crystal  space group  case  method  result
CoPt2Zn  P4/mmm  -  r2SCAN  formation energy per atom -0.37 eV atom⁻¹
In3Pt2IrMg3  P-62m, #189  -  r2SCAN  CIELAB lightness 83; a* coordinate in CIELAB color space 4; CIE b* 8; C* value in CIELAB color space 9
MoTaMg2O6  P21/m, #11  -  r²SCAN+U  C44 59.7 GPa; C55 106 GPa; C66 77.9 GPa; C15 20.2 GPa; C25 -6.2 GPa; C35 -20.1 GPa
zinc blende gallium monoarsenide  F-43m, #216  neutral point defect V_Ga, Ga-rich  r2SCAN  E_f (unrelaxed) 3.98 eV
K2MgZnSTe2  Cm  -  r2SCAN  ρ_calc 3.503 g/cm3; mean nearest-neighbour distance 2.677 Å; unit cell dimension a 13.94 Å; lattice constant b 4.404 Å; length of lattice vector c 8.218 Å; lattice angle β of the conventional cell 121.2 °
Al3AgSr3Ge2  P-62m, #189  -  r2SCAN  small-sphere absorption in water over the 400–700 nm range 16 μm²/μm³; small-sphere absorption in water over the 700–1350 nm range 4.1 μm²/μm³
Hf2CN  R-3m, #166  -  r2SCAN  electronic DOS at the Fermi energy 0.22 per eV per atom
GaSe (0001) [P63/mmc]/tetragonal SnO2 (100)  -  -  r²SCAN+rVV10  work of separation per unit area 0.324 J/m^2; minimum atom–atom distance between film and substrate 3.09 Å; interface dipole -0.804 eV
cubic Ti3Zn2O8  -  -  r2SCAN  bulk modulus B 140 GPa
Pd2NiAgO6  C2/m, #12  -  r²SCAN+U  magnetic moment 0.10 Bohr magnetons per atom
V3Si–diamond (111) interface  -  -  r2SCAN  specific interface energy γi 2.48 J/m^2
(11-20)-oriented Cu2AgRu surface  P3m1, #156  film 6.6 angstroms in thickness  PBEsol  vacuum work function 4.52 eV
ZrCu28La3O48  Fmm2, #42  -  r²SCAN+U  shear elastic modulus 95 GPa; Young's modulus 246 GPa
PtTiTe4  P-3m1, #164  -  optB88-vdW  lowest optical phonon frequency at Γ (imaginary shown as negative) 25.55 cm⁻¹
zinc selenite  Pnma, #62  electron transport  HSE06 + spin-orbit coupling  maximum power factor divided by relaxation time at 300 K 16 ×10¹⁰ W/(m K² s); maximum power factor divided by relaxation time at 600 K 41 ×10¹⁰ W/(m K² s); maximum power factor divided by relaxation time at 900 K 62 ×10¹⁰ W/(m K² s)
LaZnAsSe  R-3m  -  r²SCAN+rVV10  mean Bader atomic volume of lanthanum 22.2 Å³; mean Bader atomic volume of zinc 15.8 Å³; mean Bader atomic volume of arsenic 29.5 Å³; mean Bader atomic volume of selenium 38.4 Å³